Calculated properties

Compound	Space group	Method	Remark	Bulk over shear modulus	Longitudinal sound speed [km/s]	Transverse sound speed [km/s]	Mean sound speed [km/s]	Debye temperature [K]	Minimum lattice thermal conductivity [W/(m K)]	lab value
NbMnIrAl	F-43m	r2SCAN	-	1.87	6.19	3.46	3.85	474	1.2	-
Ca2Rb3H7	I4/mmm, #139	r2SCAN	-	1.37	4.20	2.55	2.82	309	0.70	-
Pd2NiMn	P4/mmm, #123	r2SCAN	metallic, and in good metals electrons carry most of the heat	2.28	5.17	2.72	3.04	378	1.0	-
Ni12TiSi3	P4/mmm, #123	r2SCAN	metallic, and in good metals electrons carry most of the heat	2.13	6.82	3.67	4.09	554	1.6	-
Mg9Si5	P63/m	r2SCAN	-	1.46	7.36	4.40	4.87	540	1.2	-
K3SbO3	P213, #198	r2SCAN	-	2.21	3.37	1.79	2.00	217	0.51	-
CuCoLa3	P-1, #2	r2SCAN	metallic, and in good metals electrons carry most of the heat	3.72	2.81	1.25	1.41	140	0.33	-
ThIn2Br6	C2/c, #15	r2SCAN+rVV10	-	2.28	2.46	1.29	1.45	136	0.28	-
Sr2Pt4GaSi3	P-4m2	r2SCAN	metallic, and in good metals electrons carry most of the heat	3.43	4.19	1.92	2.16	243	0.64	-
Pd3Sr2O8	C2/m, #12	r2SCAN	-	2.94	5.52	2.67	3.00	373	1.1	-
ZrHf3O	Pm-3m, #221	r2SCAN	metallic, and in good metals electrons carry most of the heat	1.79	4.57	2.59	2.88	325	0.78	-
GaNi4Ca2Ge3	P-4m2, #115	r2SCAN	metallic, and in good metals electrons carry most of the heat	2.59	5.10	2.57	2.89	340	0.89	-
Pt3Ir2Rh4	C2/m, #12	r2SCAN	metallic, and in good metals electrons carry most of the heat	2.02	5.28	2.88	3.21	394	1.0	-
Y3Sc2Ag3	Immm	r2SCAN	metallic, and in good metals electrons carry most of the heat	2.15	4.28	2.30	2.56	264	0.59	-
Ga2RhZr6	P-62m, #189	r2SCAN	metallic, and in good metals electrons carry most of the heat	2.11	5.11	2.76	3.08	336	0.79	-
Ta4TiS10	R3m, #160	r2SCAN+rVV10	metallic, and in good metals electrons carry most of the heat	1.75	3.86	2.20	2.45	270	0.63	Ti0.2Ta0.8S2 (alloy): Debye temperature 161 K (single crystal, calorimetric, from T^3 term, counting one atom per formula unit, low-temperature heat capacity)
CuPdSr2N	P4/mmm, #123	r2SCAN	-	1.83	4.50	2.53	2.81	305	0.70	-
ZrRh6Ge3P	P-6m2	r2SCAN	metallic, and in good metals electrons carry most of the heat	2.56	5.81	2.94	3.30	401	1.1	-
BaBiO(BO3)	Pnma	r2SCAN	-	1.76	3.83	2.18	2.42	289	0.73	-
SiTe	Cmc21, #36	r2SCAN+rVV10	-	1.53	3.44	2.03	2.25	219	0.45	-
Ca2RhCu3Ge4	P-4m2	r2SCAN	metallic, and in good metals electrons carry most of the heat	3.01	4.61	2.21	2.48	285	0.75	-
Ga6La4O15	Ima2, #46	r2SCAN	-	2.57	5.77	2.92	3.27	409	1.1	-
HoNa3Cl6	P21/c, #14	r2SCAN+rVV10	-	2.08	3.68	1.99	2.22	229	0.51	-
chalcostibite CuSbS2	-	r2SCAN+rVV10	-	1.80	4.38	2.47	2.75	299	0.69	longitudinal speed of sound 3.13 km/s (single crystal, ultrasound)